C12H10Co2O11S2 [C2/c] was studied in r2SCAN+rVV10, where its 3d-projected electron count per Co site in the occupied bands equals 7.2, its cobalt 3d band centre (filled states only, valence band top at zero) equals -1.91 eV, its 1s-projected electron count per H site in the occupied bands equals 0.5, its hydrogen 1s band centre (filled states only, valence band top at zero) equals -7.74 eV, its 2p-projected electron count per C site in the occupied bands equals 2.3 and its carbon 2p band centre (filled states only, valence band top at zero) equals -5.62 eV. Within DFT (r2SCAN), YHf₅N₆ [C2/m] is found to have a reflectance at 450 nm of 80 %, a reflectance at 550 nm of 93 %, a reflectance at 633 nm of 95 % and a reflectance at 650 nm of 95 %.